Simulation summary

Ti14Nb5O4N17 (P-1) by r²SCAN -> cell volume V (Z = 1) 406.0 Å³
rhombohedral Al2AsSb (R3m) by TPSS -> cell volume V (hexagonal axes) 317.8 Å³, number of atoms in the cell 12
PtTe (R-3m) by vdW-DF3-opt2 -> cell volume V (hexagonal axes, 12 atoms) 276.4 Å³
SrMnTeO6 (P312) by r²SCAN -> cell volume V (9 atoms) 121.0 Å³, volume per atom 13.45 Å³
tetragonal Au3InSb2 (I4/mmm) by PBEsol -> cell volume V 270.4 Å³, number of formula units Z 2
monoclinic TaNi2Mo8 (C2/m) by r²SCAN+rVV10 -> cell volume V 327.0 Å³, number of atoms in the cell 22, volume per atom 14.87 Å³
orthorhombic Ni2PtAu (Pmmm) by r²SCAN -> cell volume V (4 atoms) 54.64 Å³, volume per atom 13.66 Å³
monoclinic MgBePN3 (Cm) by r²SCAN -> cell volume V (Z = 4) 226.4 Å³